DFT results

Q: What does r2SCAN meta-GGA give for MgPd2As (Cmcm)?
A: The mean atomic volume is 16.4 Å3/atom.